{"compound": "BiScAl2O6", "space_group": "R3", "method": "PET-OMat-S (machine-learned potential)", "unit cell volume (hexagonal axes, 30 atoms) [Å³]": 321.1}